With DFT-r2SCAN, we obtain for Sc3TcGa2 [Cmmm] a magnetic moment per formula unit of 0.00 μB. Calculations on Fe3 La4 Mn1 Si4 [I4̄2m, No. 121] with DFT-PBEsol (remark: another spin order may be lower) yield a magnetic moment per formula unit of 2.14 μB.